[DFT (r2SCAN)] NbV₂ (space group P6₃/mmc, no. 194): elastic stiffness constant C11 = 265 GPa, elastic stiffness constant C12 = 160 GPa, elastic stiffness constant C13 = 164 GPa, elastic stiffness constant C33 = 259 GPa, elastic stiffness constant C44 = 37.0 GPa
[DFT (r2SCAN)] CuSi₂Zr₂ (space group C2/m, no. 12): elastic stiffness constant C11 = 271 GPa, elastic stiffness constant C12 = 112 GPa, elastic stiffness constant C13 = 68.7 GPa, elastic stiffness constant C22 = 245 GPa, elastic stiffness constant C23 = 106 GPa, elastic stiffness constant C33 = 291 GPa
[r2SCAN+rVV10 and r2SCAN] KBiP2Se6 (space group P21): elastic stiffness constant C11 = 39.2 GPa, elastic stiffness constant C12 = 13.5 GPa, elastic stiffness constant C13 = 15.1 GPa, elastic stiffness constant C22 = 31.1 GPa, elastic stiffness constant C23 = 17.2 GPa, elastic stiffness constant C33 = 30.7 GPa
[DFT (r2SCAN)] Mg₅Sr₃Zn₆ (space group Immm, no. 71): elastic stiffness constant C44 = 22.4 GPa, elastic stiffness constant C55 = 40.6 GPa, elastic stiffness constant C66 = 20.5 GPa